HSE06+BSE predicts that Na2ZnBr4 (No. 65) (under biaxial strain of +2% in the (001) plane) has a binding energy of the lowest direct exciton of 0.921 eV, an energy of the lowest bright exciton of 3.726 eV and a refractive index at 589 nm with excitons of 1.970.